Computed values

We ran HSE06 hybrid DFT on trigonal Na2ZrBr6 (P-31m) and found that its calculated energy band gap is 3.78 eV.
When tetragonal AlBP2 (P-4m2) (-0.75% biaxial strain in the (110) plane) is calculated with DFT (PBEsol), the min. optical phonon freq. at Γ (imag. as negative) is 176.8 1/cm.
When BaIn4 (I4/mmm) is calculated with r2SCAN meta-GGA, the minimum over directions of the r2SCAN phonon-limited resistivity ρ at 300 K is 22.21 micro-ohm cm, the r2SCAN electrical resistivity anisotropy ratio (max/min) is 2.84, the phonon contribution to the electrical resistivity at 77 K (Ziman formula) is 6.44 micro-ohm cm, the temperature coefficient of resistivity (TCR) due to electron-phonon scattering at 300 K, calculated with r2SCAN is 0.34 % per K, the Drude relaxation time at 300 K (r2SCAN) is 11.4 fs and the ħω_p (r²SCAN) is 3.89 eV.
When CoAl (Pm-3m) (on the lattice of RuAl) is calculated with DFT (PBEsol), the avg. NN distance rNN is 2.577 Å and the ⟨dNN⟩ (Co site, 8-fold coordination) is 2.577 Å.